ordered CdS0.25Se0.5Te0.25 (space group P-4m2, #115)
functional: MS2
calculated lowest direct band-gap energy E_dir: 0.777 eV

InNiSe3Zr (space group P2_1/m, #11)
functional: r2SCAN meta-GGA
zz component of the Ni electric-field-gradient tensor in its principal axis system: 3.78 ×10²¹ V/m²
Ni quadrupolar asymmetry parameter η_Q: 0.60
absolute value of the nuclear quadrupole coupling constant of nickel: 14.8 MHz
highest NQR transition frequency for Ni: 7.83 MHz
zz component of the In electric-field-gradient tensor in its principal axis system: 2.01 ×10²¹ V/m²
In quadrupolar asymmetry parameter η_Q: 0.50

Na2O7P2Pd (space group C2/c, #15), Cl_O center, 8f site at (0.19, 0.48, 0.39)
functional: HSE06 hybrid DFT
remark: further charges may be stable
transition level ε(+/0) measured from the VBM: 2.77 eV
transition level ε(+/0) measured down from the CBM: 0.93 eV

PtS2Cl8 (space group P21/c)
functional: r²SCAN+rVV10
calculated lowest direct energy gap with spin–orbit effects: 2.10 eV